[HSE06 + spin-orbit coupling] Ag3O (space group P-31m), holes: highest power factor over relaxation time (with a coefficient of at least 100 microvolt per K, 300 K) = 11 ×10¹⁰ W/(m K² s)
[HSE06 + spin-orbit coupling] BaZnCl4 (space group Pbcn), electrons: highest power factor over relaxation time (with a coefficient of at least 100 microvolt per K, 300 K) = 2.7 ×10¹⁰ W/(m K² s), highest power factor over relaxation time (with a coefficient of at least 100 microvolt per K, 600 K) = 7.7 ×10¹⁰ W/(m K² s)
[HSE06 + spin-orbit coupling] tetragonal AgBiMo₂O₈ (space group I4̄m2, No. 119), hole-type charge carriers: highest power factor over relaxation time (300 K) = 8.3 ×10¹⁰ W/(m K² s), highest power factor over relaxation time (600 K) = 9.6 ×10¹⁰ W/(m K² s), highest power factor over relaxation time (900 K) = 8.2 ×10¹⁰ W/(m K² s)
[r²SCAN + spin-orbit coupling] monoclinic La₂Ti₃O₉ (space group C2/m, No. 12), conduction electrons: highest power factor over relaxation time (300 K) = 11 ×10¹⁰ W/(m K² s), highest power factor over relaxation time (600 K) = 25 ×10¹⁰ W/(m K² s), highest power factor over relaxation time (900 K) = 36 ×10¹⁰ W/(m K² s)
[HSE06 + spin-orbit coupling] Cu2CdSnTe3S (space group Cm), electrons: highest power factor over relaxation time (300 K) = 3.1 ×10¹⁰ W/(m K² s), highest power factor over relaxation time (600 K) = 8.7 ×10¹⁰ W/(m K² s), highest power factor over relaxation time (900 K) = 17 ×10¹⁰ W/(m K² s)
[r²SCAN + spin-orbit coupling] rhombohedral DyOF, conduction electrons: highest power factor over relaxation time (300 K) = 19 ×10¹⁰ W/(m K² s), highest power factor over relaxation time (600 K) = 35 ×10¹⁰ W/(m K² s), highest power factor over relaxation time (900 K) = 48 ×10¹⁰ W/(m K² s)
[HSE06 + spin-orbit coupling] monoclinic PtGeSe₃ (space group C2/m, No. 12), hole-type charge carriers: highest power factor over relaxation time (300 K) = 4.2 ×10¹⁰ W/(m K² s), highest power factor over relaxation time (600 K) = 9.6 ×10¹⁰ W/(m K² s), highest power factor over relaxation time (900 K) = 14 ×10¹⁰ W/(m K² s)
[r²SCAN + spin-orbit coupling] monoclinic ordered CuGaSe₀.₅S₁.₅ (space group C2, No. 5), hole-type charge carriers (remark: The undoped crystal's own electrons and holes change the coefficient by 10 μV/K or more up to 10¹⁸ per cm³ at 900 K, and the second set's often at heavier doping and lower temperature too. Those values hang on the gap, and on giving electrons and holes the same relaxation time. r2SCAN usually makes a gap too narrow. HSE06 gives these bands a gap of 1.93 eV): highest power factor over relaxation time (300 K) = 14 ×10¹⁰ W/(m K² s), highest power factor over relaxation time (600 K) = 41 ×10¹⁰ W/(m K² s), highest power factor over relaxation time (900 K) = 62 ×10¹⁰ W/(m K² s)
[r²SCAN + spin-orbit coupling] cubic MgTiRhAl (space group F4̄3m, No. 216), conduction electrons (remark: The undoped crystal's own electrons and holes change the coefficient by 10 μV/K or more up to 10¹⁸ per cm³ at 600 K and up to 10¹⁹ at 900 K, and the second set's often at heavier doping and lower temperature too. Those values, of which some even have their sign reversed, hang on the gap, and on giving electrons and holes the same relaxation time. HSE06 gives these bands a gap of 1.11 eV): highest power factor over relaxation time (300 K) = 15 ×10¹⁰ W/(m K² s), highest power factor over relaxation time (600 K) = 42 ×10¹⁰ W/(m K² s), highest power factor over relaxation time (900 K) = 66 ×10¹⁰ W/(m K² s)
[r²SCAN + spin-orbit coupling] monoclinic MgSn₂F₆ (space group P2₁/c, No. 14), conduction electrons: highest power factor over relaxation time (300 K) = 8.6 ×10¹⁰ W/(m K² s), highest power factor over relaxation time (600 K) = 23 ×10¹⁰ W/(m K² s), highest power factor over relaxation time (900 K) = 34 ×10¹⁰ W/(m K² s)
[HSE06 + spin-orbit coupling] MgPt3O6 (space group Cmmm), electrons: highest power factor over relaxation time (300 K) = 19 ×10¹⁰ W/(m K² s), highest power factor over relaxation time (600 K) = 41 ×10¹⁰ W/(m K² s), highest power factor over relaxation time (900 K) = 54 ×10¹⁰ W/(m K² s)
[HSE06 + spin-orbit coupling] tetragonal BaC₂ (space group I4/mmm, No. 139), conduction electrons: highest power factor over relaxation time (300 K) = 7.3 ×10¹⁰ W/(m K² s), highest power factor over relaxation time (600 K) = 20 ×10¹⁰ W/(m K² s), highest power factor over relaxation time (900 K) = 37 ×10¹⁰ W/(m K² s)
[HSE06 + spin-orbit coupling] BaScS2F (space group P4/mmm), holes: highest power factor over relaxation time (300 K) = 4.9 ×10¹⁰ W/(m K² s), highest power factor over relaxation time (600 K) = 20 ×10¹⁰ W/(m K² s), highest power factor over relaxation time (900 K) = 43 ×10¹⁰ W/(m K² s)
[HSE06 + spin-orbit coupling] rhombohedral ordered GeTe₀.₂₅Se₀.₇₅ (space group R3m, No. 160), hole-type charge carriers: highest power factor over relaxation time (300 K) = 10 ×10¹⁰ W/(m K² s), highest power factor over relaxation time (600 K) = 32 ×10¹⁰ W/(m K² s), highest power factor over relaxation time (900 K) = 54 ×10¹⁰ W/(m K² s)
[r²SCAN + spin-orbit coupling] Li8N2Te (space group I41md), electrons: highest power factor over relaxation time (300 K) = 24 ×10¹⁰ W/(m K² s), highest power factor over relaxation time (600 K) = 51 ×10¹⁰ W/(m K² s), highest power factor over relaxation time (900 K) = 66 ×10¹⁰ W/(m K² s)
[HSE06 + spin-orbit coupling] brizziite (NaSbO₃), hole-type charge carriers (remark: The holes are so heavy that they may hop rather than move in bands, which the calculation assumes): highest power factor over relaxation time (300 K) = 13 ×10¹⁰ W/(m K² s), highest power factor over relaxation time (600 K) = 13 ×10¹⁰ W/(m K² s), highest power factor over relaxation time (900 K) = 13 ×10¹⁰ W/(m K² s)